an optimally tuned hybrid (PBE-based) predicts that Ba2ZnWO6 (Fm-3m) has a tuned short-range Fock exchange fraction α of 21.3 % and a mean-square spread of the Wannier orbital chosen for optimal tuning of 1.53 Å².